Simulation summary

When Ca<sub>3</sub>Zn<sub>4</sub>Ge<sub>4</sub> (Immm) is calculated with r2SCAN, the real part of the dielectric function at 633 nm is 15 and the imaginary part of the relative permittivity at 633 nm is 17. We ran r2SCAN on Sr3Cu4Zn4 (C2/m) and found that its real part of the dielectric function at 633 nm is -14 and its imaginary part of the relative permittivity at 633 nm is 10. We ran r2SCAN on Fe2Pd2Pt (Immm) and found that its real part of the dielectric function at 633 nm is 1.7 and its imaginary part of the relative permittivity at 633 nm is 27. We ran r2SCAN on Y<sub>3</sub>Ir<sub>2</sub>Al<sub>9</sub> (Immm) and found that its real part of the dielectric function at 633 nm is -2.0 and its imaginary part of the relative permittivity at 633 nm is 25. We ran r2SCAN on Pd6GaSb (P4/mmm) and found that its real part of the dielectric function at 633 nm is -5.0 and its imaginary part of the relative permittivity at 633 nm is 38. We ran r2SCAN on CrNi<sub>6</sub>Al (P4/mmm) and found that its real part of the dielectric function at 633 nm is -13 and its imaginary part of the relative permittivity at 633 nm is 34. When Sr<sub>4</sub>Bi<sub>2</sub>N (Cmmm) is calculated with r2SCAN+rVV10, the real part of the dielectric function at 633 nm is 6.4 and the imaginary part of the relative permittivity at 633 nm is 2.9. When WIr (P4/mmm) is calculated with r2SCAN, the real part of the dielectric function at 633 nm is 3.5 and the imaginary part of the relative permittivity at 633 nm is 29.